Simulation summary

r2SCAN with HSE06 band edges predicts that substitutional In on the Cd site in cubic CdZn3S4 in P-43m (remark: further charges may be stable) has an unpaired-electron count n_unp at a net charge of +1 of 0.00 and an unpaired-electron count n_unp at a net charge of 0 of 1.